First-principles data

tetragonal cerium(IV) orthosilicate (No. 141), Y-on-Ce substitution, at the allowed chemical potentials that minimize its formation energy; r²SCAN with HSE06 band edges (remark: further charges may be stable); formation energy with Fermi level in mid gap 0.70 eV
hexagonal boron nitride, N-on-B antisite, at the allowed chemical potentials that minimize its formation energy; r²SCAN+rVV10 with HSE06 band edges (remark: further charges may be stable); formation energy with Fermi level in mid gap 6.06 eV
tetragonal HgBeTe2 (No. 122), Sm-on-Hg substitution, at the allowed chemical potentials that minimize its formation energy; r²SCAN+rVV10 with HSE06 band edges (remark: further charges may be stable); formation energy with Fermi level in mid gap 2.03 eV
monoclinic ZnSiAsP (No. 9), O-on-P substitution, at the allowed chemical potentials that minimize its formation energy; r²SCAN with HSE06 band edges; formation energy with Fermi level in mid gap 2.25 eV